[r²SCAN] Ti₃Au₂Ga₃ [Immm]: energy above hull = 79 meV/atom, cohesive energy = 4.10 eV/atom, states at Fermi level = 0.57 per eV per atom, unenhanced Sommerfeld coefficient = 10.80 mJ/(mol K²), density = 9.58 g/cm³, formation energy with spin-orbit coupling = -0.433 eV/atom
[r²SCAN] LaTcRhSi₂ [I4̄m2]: energy above hull = 0.0 meV/atom, cohesive energy = 5.94 eV/atom, states at Fermi level = 0.46 per eV per atom, unenhanced Sommerfeld coefficient = 5.45 mJ/(mol K²), density = 7.28 g/cm³
[r²SCAN] MgAuIn [P6̄2m]: energy above hull = 69 meV/atom, cohesive energy = 2.91 eV/atom, states at Fermi level = 0.37 per eV per atom, unenhanced Sommerfeld coefficient = 2.61 mJ/(mol K²), density = 9.11 g/cm³, formation energy with spin-orbit coupling = -0.407 eV/atom
[r²SCAN] MoRhIr₂ [Ama2]: energy above hull = 0.0 meV/atom, cohesive energy = 6.67 eV/atom, states at Fermi level = 0.63 per eV per atom, unenhanced Sommerfeld coefficient = 5.92 mJ/(mol K²), density = 16.99 g/cm³, formation energy with spin-orbit coupling = -0.335 eV/atom
[r²SCAN] Au₂Zn₂Al [Cmc2₁]: energy above hull = 46 meV/atom, cohesive energy = 2.94 eV/atom, states at Fermi level = 0.20 per eV per atom, unenhanced Sommerfeld coefficient = 2.30 mJ/(mol K²), density = 11.2 g/cm³, formation energy with spin-orbit coupling = -0.285 eV/atom
[r²SCAN] tongbaite (trichromium dicarbide) (Cr3C2): energy above hull = 0.0 meV/atom, cohesive energy = 5.14 eV/atom, states at Fermi level = 0.47 per eV per atom, unenhanced Sommerfeld coefficient = 5.55 mJ/(mol K²), density = 6.71 g/cm³ [lab value: cohesive energy 5.59 eV per atom (from measured formation heat and elemental cohesive energies), density 6.68 g/cm³ (orthorhombic, theoretical density)]
[r2SCAN+rVV10] La₆Ge₂PS₃ [C2/m]: energy above hull = 17 meV/atom, cohesive energy = 5.75 eV/atom, states at Fermi level = 0.22 per eV per atom, unenhanced Sommerfeld coefficient = 6.1 mJ/(mol K²), density = 5.53 g/cm³
[r²SCAN] LaPdCuAs2 [I-4m2]: energy above hull = 58 meV/atom, cohesive energy = 4.38 eV/atom, states at Fermi level = 0.48 per eV per atom, unenhanced Sommerfeld coefficient = 5.70 mJ/(mol K²), density = 7.93 g/cm³
[r²SCAN] LaMg₂Ga₂ [I4/mmm]: energy above hull = 0.0 meV/atom, cohesive energy = 3.13 eV/atom, states at Fermi level = 0.33 per eV per atom, unenhanced Sommerfeld coefficient = 3.85 mJ/(mol K²), density = 4.74 g/cm³
[r²SCAN] ZrW₅Mo₆ [Immm]: energy above hull = 19 meV/atom, cohesive energy = 6.63 eV/atom, states at Fermi level = 0.42 per eV per atom, unenhanced Sommerfeld coefficient = 12.0 mJ/(mol K²), density = 13.62 g/cm³, formation energy with spin-orbit coupling = -0.012 eV/atom
[r2SCAN+U] SrCuIrO₅ [C2/c]: energy above hull = 49 meV/atom, states at Fermi level = 0.04 per eV per atom, unenhanced Sommerfeld coefficient = 0.80 mJ/(mol K²), density = 6.91 g/cm³, formation energy with spin-orbit coupling = -1.460 eV/atom
[r²SCAN] Zr₂AuGa [P4/mmm]: energy above hull = 85 meV/atom, cohesive energy = 4.99 eV/atom, states at Fermi level = 0.84 per eV per atom, unenhanced Sommerfeld coefficient = 7.88 mJ/(mol K²), density = 9.81 g/cm³, formation energy with spin-orbit coupling = -0.594 eV/atom
[r²SCAN] TbCoSn [Pnma]: energy above hull = 64 meV/atom, states at Fermi level = 0.51 per eV per atom, unenhanced Sommerfeld coefficient = 3.57 mJ/(mol K²), density = 8.82 g/cm³, net moment without 4f moments = 0.00 μB per formula unit, formation energy with spin-orbit coupling = -0.509 eV/atom
[r2SCAN+rVV10] La₈AsP₃Se₄ [R3̄m]: energy above hull = 1 meV/atom, cohesive energy = 5.77 eV/atom, states at Fermi level = 0.41 per eV per atom, unenhanced Sommerfeld coefficient = 15.5 mJ/(mol K²), density = 5.89 g/cm³
[r²SCAN] Ca₂MgRuO₆ [C2/m]: energy above hull = 19 meV/atom, cohesive energy = 5.28 eV/atom, states at Fermi level = 0.42 per eV per atom, unenhanced Sommerfeld coefficient = 9.9 mJ/(mol K²), density = 4.40 g/cm³
[r²SCAN] MgPd₃P [P2₁/c]: energy above hull = 64 meV/atom, cohesive energy = 4.07 eV/atom, states at Fermi level = 0.43 per eV per atom, unenhanced Sommerfeld coefficient = 5.10 mJ/(mol K²), density = 7.90 g/cm³
[r²SCAN] Fe₃Pd₆Cu₂ [C2/m]: energy above hull = 54 meV/atom, cohesive energy = 4.33 eV/atom, states at Fermi level = 0.53 per eV per atom, unenhanced Sommerfeld coefficient = 13.6 mJ/(mol K²), density = 10.27 g/cm³
[r²SCAN] Sc₄MgPdCu₂ [R3̄m]: energy above hull = 49 meV/atom, cohesive energy = 4.05 eV/atom, states at Fermi level = 0.71 per eV per atom, unenhanced Sommerfeld coefficient = 13.44 mJ/(mol K²), density = 4.89 g/cm³
[r²SCAN] LaZnAl [Ima2]: energy above hull = 8 meV/atom, cohesive energy = 3.47 eV/atom, states at Fermi level = 0.29 per eV per atom, unenhanced Sommerfeld coefficient = 2.04 mJ/(mol K²), density = 5.55 g/cm³
[r²SCAN] InGa3Sn3 [P63/m]: energy above hull = 196 meV/atom, cohesive energy = 2.76 eV/atom, states at Fermi level = 0.48 per eV per atom, unenhanced Sommerfeld coefficient = 7.91 mJ/(mol K²), density = 6.85 g/cm³, formation energy with spin-orbit coupling = 0.198 eV/atom
[r²SCAN] CaZn₃Ga₂ [C2/m]: energy above hull = 68 meV/atom, cohesive energy = 2.32 eV/atom, states at Fermi level = 0.28 per eV per atom, unenhanced Sommerfeld coefficient = 3.90 mJ/(mol K²), density = 5.65 g/cm³
[r²SCAN] Zr₃InN [P1̄]: energy above hull = 103 meV/atom, cohesive energy = 5.81 eV/atom, states at Fermi level = 0.47 per eV per atom, unenhanced Sommerfeld coefficient = 5.50 mJ/(mol K²), density = 7.17 g/cm³
[r²SCAN] BaCaMg2Ag4 [R-3m]: energy above hull = 36 meV/atom, cohesive energy = 2.60 eV/atom, states at Fermi level = 0.47 per eV per atom, unenhanced Sommerfeld coefficient = 8.88 mJ/(mol K²), density = 5.26 g/cm³
[r²SCAN] AgPtSbO₆ [P3̄1c]: energy above hull = 93 meV/atom, cohesive energy = 3.88 eV/atom, states at Fermi level = 0.30 per eV per atom, unenhanced Sommerfeld coefficient = 6.30 mJ/(mol K²), density = 7.94 g/cm³, formation energy with spin-orbit coupling = -0.767 eV/atom
[r²SCAN] BaPdIn₆ [P4/mmm]: energy above hull = 12 meV/atom, cohesive energy = 3.06 eV/atom, states at Fermi level = 0.30 per eV per atom, unenhanced Sommerfeld coefficient = 5.68 mJ/(mol K²), density = 7.28 g/cm³
[r²SCAN] MnPd₃Au₆ [P1̄]: energy above hull = 33 meV/atom, cohesive energy = 3.79 eV/atom, states at Fermi level = 0.30 per eV per atom, unenhanced Sommerfeld coefficient = 7.2 mJ/(mol K²), density = 15.68 g/cm³, formation energy with spin-orbit coupling = -0.191 eV/atom
[r2SCAN+rVV10] PaHSeI [R3m]: energy above hull = 0.0 meV/atom, cohesive energy = 4.51 eV/atom, states at Fermi level = 0.47 per eV per atom, unenhanced Sommerfeld coefficient = 4.40 mJ/(mol K²), density = 7.37 g/cm³, formation energy with spin-orbit coupling = -1.173 eV/atom
[r²SCAN] Ba₇Au₄P [Cm]: energy above hull = 44 meV/atom, cohesive energy = 3.37 eV/atom, states at Fermi level = 0.74 per eV per atom, unenhanced Sommerfeld coefficient = 20.9 mJ/(mol K²), density = 6.12 g/cm³, formation energy with spin-orbit coupling = -0.753 eV/atom
[r2SCAN+U] AgCuNi₂F₈ [Cmmm]: energy above hull = 45 meV/atom, states at Fermi level = 0.34 per eV per atom, unenhanced Sommerfeld coefficient = 9.5 mJ/(mol K²), density = 5.07 g/cm³
[r²SCAN] YSc₂Ni₃ [P4/mmm]: energy above hull = 32 meV/atom, cohesive energy = 4.76 eV/atom, states at Fermi level = 0.69 per eV per atom, unenhanced Sommerfeld coefficient = 9.72 mJ/(mol K²), density = 5.88 g/cm³
[r²SCAN] ScRuGa [Imma]: energy above hull = 37 meV/atom, cohesive energy = 5.02 eV/atom, states at Fermi level = 0.57 per eV per atom, unenhanced Sommerfeld coefficient = 4.02 mJ/(mol K²), density = 7.29 g/cm³
[r²SCAN] TaNb₁₂Au₃ [Pmmm]: energy above hull = 0.0 meV/atom, cohesive energy = 6.08 eV/atom, states at Fermi level = 1.06 per eV per atom, unenhanced Sommerfeld coefficient = 40.0 mJ/(mol K²), density = 10.93 g/cm³, formation energy with spin-orbit coupling = -0.148 eV/atom